DFT results

compound	space group	method	ε′(633 nm)	dielectric loss factor ε″ at 633 nm wavelength
intermetallic PuRhHg	Cmcm	r²SCAN	-0.93	21
La4Pt3Au	Pmm2	r²SCAN	-0.28	10